First-principles data

| Formula | Symmetry | Theory | Magnitude of the largest Mn magnetic moment within atomic spheres [μB] | Magnitude of the largest Fe magnetic moment within atomic spheres [μB] | Magnitude of the largest O magnetic moment within atomic spheres [μB] |
|---|---|---|---|---|---|
| rhombohedral MnFe3Sn2(PO4)6 | #146 | HSE06 | 4.14 | 3.99 | 0.10 |